Simulation summary

| Crystal | Symmetry | Functional | Result |
|---|---|---|---|
| CaAu2 | P6/mmm | r2SCAN meta-GGA | unit cell volume 67.74 Å³; number of atoms in the cell 3 |
| BaPbTe2 | P4/mmm | TPSSh | volume of the conventional unit cell 157.8 Å³; number of atoms in the cell 4 |
| TiNbAlC | P-3m1 | r2SCAN meta-GGA | unit-cell volume (8 atoms) 113.8 Å³ |
| Li9Zn2P2F7 | Pm | r2SCAN meta-GGA | unit cell volume 839.2 Å³; number of atoms in the cell 80 |